With r²SCAN, we obtain for orthorhombic UIrGe2 (Immm) an average Bader charge of U of 1.60 e, an average Bader charge of Ir of -1.29 e and an average Bader charge of Ge of -0.15 e.